Computed values

Formula	Symmetry	Method	Result
rhombohedral SnThBa2O6	R-3, #148	r2SCAN meta-GGA	volume of the unit cell (hexagonal axes) 486.9 Å³; number of formula units Z 3
Rb2CsScF6	I4/m	SevenNet-l3i5 (machine-learned potential)	volume of the conventional unit cell 432.3 Å³; number of formula units Z 2
C15 W2Hf	Fd-3m, #227	r2SCAN meta-GGA	unit-cell volume 436.8 Å³; number of atoms in the cell 24
InAl2P2Bi	Cm	DFT (PBEsol)	cell volume (Z = 2) 303.2 Å³